## tenorite (copper monoxide)
r²SCAN+U+rVV10 results
net magnetic moment μ: 0.00 μB/atom

## RbPb26Se26F [Cm]
HSEsol results
net magnetic moment μ: 0.00 μB/atom

## monoclinic Cu16 Fe8 P1 Se32 Si7 [C2]
r²SCAN results
remark: the magnetic order is undecided
net magnetic moment μ: 0.00 μB/atom

## Ag2PuBr6 [P21/c]
r²SCAN+rVV10 results
net magnetic moment μ: 0.44 μB/atom

## tetragonal Li1 Mn1 N1 [P4/mmm]
r²SCAN results
net magnetic moment μ: 0.00 μB/atom

## rhombohedral Al1 Ni7 S16 [R-3]
r²SCAN results
remark: the magnetic order is undecided
net magnetic moment μ: 0.08 μB/atom

## tetragonal Al3 As6 In4 Li1 Te2 [P-4m2]
r²SCAN+rVV10 results
net magnetic moment μ: 0.00 μB/atom

## cubic Co4 Sn1 Zr1 [F-43m]
r²SCAN results
net magnetic moment μ: 1.01 μB/atom